AuCuPt4Sn2 (space group #38); r²SCAN+rVV10; D(E) averaged from about 0.2 eV below to about 0.2 eV above EF 0.335 states/eV per atom
MgSSeZn (space group #123); WC; D(E) averaged from about 0.2 eV below to about 0.2 eV above EF 0.147 states/eV per atom
GeScSe3 (space group #36); rev-vdW-DF2; D(E) averaged from about 0.2 eV below to about 0.2 eV above EF 0.275 states/eV per atom
InTa (space group #198); WC; D(E) averaged from about 0.2 eV below to about 0.2 eV above EF 0.882 states/eV per atom
C3Mo2Nb3Ti (space group #156); optPBE-vdW; D(E) averaged from about 0.2 eV below to about 0.2 eV above EF 0.547 states/eV per atom
Nb5Ru (space group #123), under uniaxial strain of -0.8% in the [100] direction; mBEEF; D(E) averaged from about 0.2 eV below to about 0.2 eV above EF 0.745 states/eV per atom; total energy per atom referenced to zero strain 0.792 meV/atom; uniaxial stress (tension positive) -1.559 GPa
FeHfInIr (space group #216); DFT-PBEsol; D(E) averaged from about 0.2 eV below to about 0.2 eV above EF 0.256 states/eV per atom; mean Fermi speed 2.460 10⁵ m/s; polycrystalline shear modulus in the Voigt-Reuss-Hill approximation 98.48 GPa; polycrystalline Young's modulus (Hill) 254.4 GPa; elastic stiffness coefficient c11 306.9 GPa; elastic stiffness coefficient c12 152.2 GPa
AlBaCdPt2 (space group #119); r²SCAN+D3(BJ)-ATM; D(E) averaged from about 0.2 eV below to about 0.2 eV above EF 0.438 states/eV per atom